Calculated properties

Within strained cells' levels (r²SCAN, without spin-orbit coupling), CsGaP2 (space group P2_1/c, monoclinic) is found to have a holes' deformation potential of 1.6 eV.
Within strained cells' levels (r²SCAN, without spin-orbit coupling), ordered Mg0.5Zn0.5Te0.5Se0.5 (space group R3m, rhombohedral) is found to have a holes' deformation potential of 2.9 eV.